Within r2SCAN+SOC, the (100) surface of Rb2CdSnTe4 in I-42m (4.4 Å film) (remark: doubtful: it includes the strain energy of another functional's geometry) is found to have a γ_surf of 0.20 J/m².

Within r2SCAN+rVV10, tetraindium tritelluride in Pnnm, orthorhombic (temperature: 300 K) is found to have a frequency below which phonons contribute 50% of κ_L of 19 cm⁻¹ and a frequency below which phonons contribute 90% of κ_L of 55 cm⁻¹.